DFT results

HSE06+D3(BJ) run on Bi3SbS2Te4 (P1), neutral Bi vacancy (next to 4 S and 2 Te), 30-atom cell, from the pure elements (remark: doubtful: it includes the strain energy of another functional's geometry) finished: ΔEf = 2.63 eV
DFT-r2SCAN run on tetragonal Ba2PtZn3Ga4 (P-4m2), neutral Ba self-interstitial (Ba(i)), 30-atom supercell, referenced to the pure elements (remark: doubtful) finished: ΔEf = 3.23 eV
PET-OMat-S (machine-learned potential) run on hexagonal GdAl3C3 (P63/mmc), neutral Al vacancy defect (Vac(Al)) (3-fold site), 42-atom supercell, referenced to the pure elements finished: ΔEf = 5.01 eV
DFT-r2SCAN run on Ca5Si2N6 (C2/m), neutral N vacancy, site 4i at 0.36 0 0.07, N-rich finished: ΔEf = 3.98 eV
DFT-r2SCAN run on orthorhombic ScGe3 (Cmcm), neutral Ge-on-Sc antisite defect (Ge(Sc)), 32-atom simulation cell, Ge-rich chemical potentials finished: ΔEf = 2.77 eV
DFT-r2SCAN run on rhombohedral MgNi2AsO6 (R3), neutral Mg self-interstitial (Mg(i)), 40-atom supercell, referenced to the pure elements finished: ΔEf = -3.04 eV
r²SCAN+rVV10 run on β-V2O5, neutral O vacancy defect (Va(O)), lattice site 2e, (x, y, z) = (0.68, 0.25, 0.0), at the O-rich chemical potential finished: ΔEf = 2.60 eV
DFT-r2SCAN run on tetragonal Y2Ni3IrGe4 (P-4m2), neutral Ge-on-Ni antisite defect (Ge(Ni)) (4-fold site), 30-atom supercell, referenced to the pure elements finished: ΔEf = 1.44 eV
r²SCAN+D3(BJ)-ATM run on Ti5GaSi2 (I4/mcm), neutral Ti vacancy (11-fold site), 32-atom cell, from the pure elements (remark: doubtful: it includes the strain energy of another functional's geometry) finished: ΔEf = 3.05 eV
DFT-r2SCAN run on orthorhombic LiGaSe2 (Pna21), neutral Ga vacancy defect (Vac(Ga)), Ga-rich regime finished: ΔEf = 4.55 eV
DFT-r2SCAN run on tetragonal K2AlH5 (P4/mmm), neutral H vacancy defect (Vac(H)) (1-fold site), 32-atom supercell, referenced to the pure elements finished: ΔEf = 1.35 eV
r²SCAN+rVV10 run on tetragonal Li7BiS2 (I41md), neutral S vacancy defect (Vac(S)), S-rich regime finished: ΔEf = 4.80 eV
DFT-r2SCAN run on orthorhombic TaNb7P8 (Amm2), neutral Ta-on-Nb antisite defect (Ta(Nb)) (site 2 of 5), 32-atom supercell, referenced to the pure elements finished: ΔEf = 0.17 eV
DFT-r2SCAN run on tetragonal TiAl2 (I4/mmm), neutral Ti-on-Al antisite defect (Ti(Al)), 27-atom simulation cell, Ti-rich chemical potentials finished: ΔEf = -0.90 eV
DFT (LDA) run on cubic K3TeH (Pm-3m), neutral K vacancy defect (Vac(K)), 40-atom supercell, referenced to the pure elements (remark: doubtful: it includes the strain energy of another functional's geometry) finished: ΔEf = 2.73 eV
SCAN+rVV10 run on CaYAuAg (F-43m), neutral Ag-on-Au antisite, 32-atom cell, from the pure elements (remark: doubtful: it includes the strain energy of another functional's geometry) finished: ΔEf = 1.31 eV
DFT-HSE06 run on monoclinic Au3Sb2 (P21/c), neutral Sb-on-Au antisite defect (Sb(Au)) (4-fold site), 30-atom simulation cell, Sb-rich chemical potentials (remark: doubtful: it includes the strain energy of another functional's geometry) finished: ΔEf = 0.63 eV
BEEF-vdW run on MgCoNi2C (P4/mmm), neutral Co-on-Mg antisite, 30-atom cell, from the pure elements (remark: doubtful: it includes the strain energy of another functional's geometry) finished: ΔEf = 1.77 eV
MACE-MPA-0 (machine-learned potential) run on rhombohedral BaTi4S8 (R-3m), neutral interstitial O (O(i)), 26-atom supercell, referenced to the pure elements finished: ΔEf = -1.08 eV
DFT-PBEsol run on tetragonal AuAg5Te8 (I-4), neutral Au self-interstitial (Au(i)), 28-atom supercell, referenced to the pure elements finished: ΔEf = 0.21 eV
DFT-r2SCAN run on hexagonal Y4SnC2Bi (P-6m2), neutral Y vacancy defect (Vac(Y)) (site 1 of 2), 32-atom supercell, referenced to the pure elements (remark: doubtful) finished: ΔEf = 4.78 eV
DFT-r2SCAN run on rhombohedral Cd5Zn3Se2Te6 (R3m), neutral Cd vacancy defect (Vac(Cd)) (site 1 of 5), 48-atom supercell, referenced to the pure elements finished: ΔEf = 2.36 eV
DFT-r2SCAN run on Mo2GaC MAX phase (P63/mmc), neutral Ga vacancy, Ga-rich finished: ΔEf = 1.61 eV
MS-B86bl run on monoclinic Ga7AlAs2Sb6 (Pm), neutral Sb vacancy defect (Vac(Sb)) (site 5 of 6), 32-atom supercell, referenced to the pure elements (remark: doubtful: it includes the strain energy of another functional's geometry) finished: ΔEf = 2.47 eV